Computed values

At the r2SCAN+rVV10 level, Sr2AuAl [R3m] shows a volume of the unit cell (hexagonal axes, Z = 3) of 421.2 Å³. According to r²SCAN, Co2AlSi [Fm-3m] has a volume of the unit cell (16 atoms) of 172.8 Å³ and a volume per atom of 10.80 Å³. According to r²SCAN, Mg5TiRh6 [Cmmm] has a volume of the unit cell (Z = 2) of 351.8 Å³. According to r2SCAN+rVV10, HfSTe [P2/m] has a volume of the unit cell (6 atoms) of 160.3 Å³. According to r²SCAN, Y6SnAs3S2 [C2/m] has a volume of the unit cell (Z = 2) of 588.5 Å³ and a volume per atom of 24.52 Å³. According to LDA, ZrVCSn [P3m1] has a volume of the unit cell (Z = 1) of 73.68 Å³ and a volume per atom of 18.42 Å³. According to SG4, Ca2Cu3InSn4 [P-4m2] has a volume of the unit cell of 219.6 Å³, a number of formula units Z of 1 and a volume per atom of 21.96 Å³. According to HISS, GaGe2Sb [I-42d] has a volume of the unit cell of 409.2 Å³ and a number of formula units Z of 4. According to r²SCAN, Li2Mn4CdAs4 [Pmm2] has a volume of the unit cell of 226.7 Å³ and a number of formula units Z of 1. According to r²SCAN, Y3Rh2In [P4/mmm] has a volume of the unit cell (Z = 1) of 133.0 Å³. According to PBEsol, Mn5FeNi4 [P4/m] has a volume of the unit cell (Z = 1) of 116.4 Å³. According to r2SCAN+D3(BJ), YLu2AlLa12O4 [Pmm2] has a volume of the unit cell of 534.4 Å³, a number of atoms in the cell of 20 and a volume per atom of 26.72 Å³. At the rVV10 level, 2H-WSe2 [P63/mmc] shows a volume of the unit cell (Z = 2) of 128.2 Å³. At the PBEsol level, purple plague (AuAl2) [Fm-3m] shows a volume of the unit cell of 216.1 Å³ and a number of atoms in the cell of 12. At the PBE+D3 level, BiSb [R3m] shows a volume of the unit cell (hexagonal axes, 6 atoms) of 198.7 Å³ and a volume per atom of 33.11 Å³. At the r2SCAN+rVV10 level, W2Co3PtNi2 [Pmm2] shows a volume of the unit cell (Z = 1) of 96.09 Å³ and a volume per atom of 12.01 Å³.